Calculated properties

amorphous Sb54Ge15Se31 | r²SCAN+rVV10 (remark: a learned potential made the glass) | vibrational entropy (300 K): 5.36 k_B per atom | vibrational zero-point energy: 21.9 meV atom⁻¹
ScHfZr4Ge4 (P4/m) | r2SCAN meta-GGA | distance to the convex hull: 18 meV atom⁻¹ | atomisation energy per atom: 5.73 eV atom⁻¹ | density of states at the Fermi level: 0.64 per eV per atom | unrenormalized Sommerfeld coefficient γ_0: 15.0 mJ/(mol K²) | ρ_calc: 7.52 g/cm3 | ΔE_f with SOC: -0.867 eV atom⁻¹
BaRhInSn (R3m) | r2SCAN meta-GGA | distance to the convex hull: 125 meV atom⁻¹ | atomisation energy per atom: 3.84 eV atom⁻¹ | density of states at the Fermi level: 0.60 per eV per atom | unrenormalized Sommerfeld coefficient γ_0: 5.68 mJ/(mol K²) | ρ_calc: 6.92 g/cm3 | ΔE_f with SOC: -0.557 eV atom⁻¹
Ca3Pt4Ge4 (Immm) | r2SCAN meta-GGA | distance to the convex hull: 79 meV atom⁻¹ | atomisation energy per atom: 4.88 eV atom⁻¹ | density of states at the Fermi level: 0.42 per eV per atom | unrenormalized Sommerfeld coefficient γ_0: 11.0 mJ/(mol K²) | ρ_calc: 9.56 g/cm3 | ΔE_f with SOC: -0.819 eV atom⁻¹